{"formula": "ScRuPtZn", "sg": "Pmmm", "xc": "r²SCAN", "unit cell volume [Å³]": 60.40, "number of formula units Z": 1}
{"formula": "Nd-Co-In compound Nd2Co2In", "sg": "Cmmm, no. 65", "xc": "r²SCAN", "unit cell volume (10 atoms) [Å³]": 227.9, "volume per atom [Å³]": 22.79}
{"formula": "CoCrO5P", "sg": "C2/c, no. 15", "xc": "r²SCAN", "unit cell volume (Z = 4) [Å³]": 342.7}
{"formula": "W5Mo2N7", "sg": "P-6m2", "xc": "r²SCAN", "unit cell volume [Å³]": 143.3, "number of formula units Z": 1}